ordered PbZnSe₀.₅S₀.₅Te in Pm / DFT-HSE06 / average Zn-site bond length (6 nearest neighbors): 3.007 Å